Calculated properties

strontium technetium oxide Sr2TcO4 (space group No. 139) | SevenNet-l3i5 (machine-learned potential) | unit-cell volume 197.7 Å³ | number of atoms in the cell 14
Mo-Pt-Ni compound MoPtNi2 (space group No. 139) | HSE06 hybrid DFT | unit-cell volume (8 atoms) 101.8 Å³
ordered Mg0.25Zn0.75Se (space group No. 121) | r2SCAN meta-GGA | unit-cell volume 377.6 Å³ | number of atoms in the cell 16
barium iron sulfide Ba6Fe25S27 (space group No. 115) | r2SCAN meta-GGA | unit-cell volume (58 atoms) 1118 Å³
Ni20B6As3 (space group Fm-3m) | r2SCAN meta-GGA | unit-cell volume 1139 Å³ | number of atoms in the cell 116
HfSSe (space group No. 164) | PBE+D3(BJ) | unit-cell volume (6 atoms) 137.8 Å³
Au-Cu compound AuCu (space group No. 51) | EAM (force field) | unit-cell volume 56.44 Å³ | number of formula units Z 2
Al2SSe2 (space group I41md) | r2SCAN meta-GGA (remark: doubtful: two programs disagree under PBEsol) | unit-cell volume (Z = 4) 547.3 Å³
TiV4B4P3 (space group No. 187) | r2SCAN+rVV10 | unit-cell volume 126.1 Å³ | number of atoms in the cell 12
SrRh2SiGe (space group No. 107) | HSE06 hybrid DFT | unit-cell volume 183.3 Å³ | number of formula units Z 2
hafnium zirconium oxide HfZr3O (space group No. 221) | r2SCAN meta-GGA | unit-cell volume (Z = 1) 93.20 Å³ | volume per atom 18.64 Å³
ordered IrSi1.5Ge0.5 (space group No. 6) | PET-OMat-S (machine-learned potential) | unit-cell volume 96.84 Å³ | number of atoms in the cell 6 | volume per atom 16.14 Å³
Rb5TlC2O6F2 (space group No. 6) | r2SCAN meta-GGA | unit-cell volume (Z = 1) 297.3 Å³
Pt5Se4 (space group P21/c) | optB88-vdW | unit-cell volume (Z = 2) 348.1 Å³
SiC (space group P-6m2) | DFT (PBE) | unit-cell volume 18.27 Å³ | number of atoms in the cell 2 | volume per atom 9.134 Å³
silver phosphide Ag4P3 (space group No. 1) | r2SCAN+rVV10 | unit-cell volume (77 atoms) 1384 Å³ | volume per atom 17.97 Å³